DFT results

Q: What does DFT-r2SCAN give for α-uranium oxytetrafluoride?
A: The powder SHG coefficient is 2.20 pm/V, the maximum SHG coefficient d for parallel pump and harmonic polarizations is 3.35 pm/V and the Miller's delta is 0.566 pm/V.